Computed values

Compound, Symmetry, Method, Result
RbAg2TaSe4, I222, r2SCAN+rVV10, volume of the unit cell 453.6 Å³; number of atoms in the cell 16
Ba3C3IrN3, "P63/m, no. 176", HSE06, volume of the unit cell (20 atoms) 428.6 Å³; volume per atom 21.43 Å³
AlCo2NbNiTi, "C2/m, no. 12", PBEsol, volume of the unit cell 305.3 Å³; number of formula units Z 4
N6Sr, "Fddd, no. 70", r2SCANh, volume of the unit cell 832.7 Å³; number of formula units Z 8
NbO5V, "P21/m, no. 11", r2SCAN+D3(BJ), volume of the unit cell (Z = 2) 181.9 Å³; volume per atom 12.99 Å³
GaInNSb, "Cm, no. 8", PET-MAD-S 1.6 (machine-learned potential), volume of the unit cell 161.7 Å³; number of formula units Z 2; volume per atom 20.21 Å³
Ni3Rb2Se4, "Fmmm, no. 69", r2SCAN+rVV10, volume of the unit cell 863.6 Å³; number of atoms in the cell 36
NdSbTi5, "I4mm, no. 107", r²SCAN, volume of the unit cell 289.1 Å³; number of atoms in the cell 14; volume per atom 20.65 Å³
Cu2MgS3SeSi, "Cm, no. 8", MS0, volume of the unit cell (16 atoms) 309.2 Å³
MgSe2Zn, "P-4m2, no. 115", LAK, volume of the unit cell 100.6 Å³; number of formula units Z 1
Na3VO4, I-42m, PBEsol, volume of the unit cell 236.8 Å³; number of atoms in the cell 16
C18H10Cl2N2O4, "P21/c, no. 14", r2SCAN+rVV10, volume of the unit cell (72 atoms) 709.3 Å³
Hf2Zr2Se7Te, Cm, HSE06+D3(BJ), volume of the unit cell (24 atoms) 584.6 Å³
B6MoTi3, "Amm2, no. 38", r²SCAN, volume of the unit cell 184.2 Å³; number of atoms in the cell 20
FeMn3Ni2, "P4/mmm, no. 123", r²SCAN, volume of the unit cell (Z = 1) 73.03 Å³; volume per atom 12.17 Å³
cubic NaO3Ta, "Pm-3m, no. 221", PBEsol, volume of the unit cell 61.60 Å³; number of atoms in the cell 5